formula  symmetry  system  functional  result  experiment
Ag₂LiP₂Y  P3̄m1  -  MACE-MPA-0 (machine-learned potential)  lowest optical phonon at the zone centre (negative if imaginary) 71.15 cm⁻¹  -
BaPdHgGa  R3m  -  HSE06  lowest optical phonon at the zone centre (negative if imaginary) 62.27 cm⁻¹  -
NiPSe  P3m1  -  LDA  lowest optical phonon at the zone centre (negative if imaginary) 126.1 cm⁻¹  -
S₅SeSn₆  P3̄m1  -  PBEsol  lowest optical phonon at the zone centre (negative if imaginary) 34.79 cm⁻¹  -
zinc-blende InSb  F-43m  -1% uniaxial strain along [110]  r²SCAN  lowest optical phonon at the zone centre (negative if imaginary) 174.2 cm⁻¹; mean lattice thermal conductivity at 300 K 16.20 W/(m K); mean lattice thermal conductivity at 300 K with a single isotope of each element 16.31 W/(m K)  unstrained InSb (F-43m): thermal conductivity = 0.18 W/(cm K) (300 K)
CsO₂Tl  R3̄m  -  LDA  lowest optical phonon at the zone centre (negative if imaginary) 53.80 cm⁻¹; mean electronic relative permittivity 5.608; long-wavelength refractive index (mean over directions) 2.368  -
Mg2ScCu  I4/mmm  -  PET-OMat-S (machine-learned potential)  lowest optical phonon at the zone centre (negative if imaginary) 59.20 cm⁻¹  -
BaPtIn3  I4mm  -  BLYP  lowest optical phonon at the zone centre (negative if imaginary) 36.99 cm⁻¹  -
Ni₂B (dinickel boride)  I4/mcm  biaxial ε∥ = -1%, (001) plane  PBEsol  lowest optical phonon at the zone centre (negative if imaginary) 155.2 cm⁻¹  -
ZnIn3AsS4  P1  -  r²SCAN  lowest optical phonon at the zone centre (negative if imaginary) 68.84 cm⁻¹; mean electronic relative permittivity 6.321; long-wavelength refractive index (mean over directions) 2.514  -
NTi₃  R3̄c  -  r²SCAN  lowest optical phonon at the zone centre (negative if imaginary) 157.3 cm⁻¹  -
CFLaO₃  P6̄2m  under +3.6% shear between [0001] and [112̄0]  r²SCAN  lowest optical phonon at the zone centre (negative if imaginary) 54.76 cm⁻¹; mean electronic relative permittivity 3.105; long-wavelength refractive index (mean over directions) 1.762  -